Ni2Co6Si3Ge in Pm
functional: DFT (r2SCAN)
unit-cell volume: 128.7 Å³
number of atoms in the cell: 12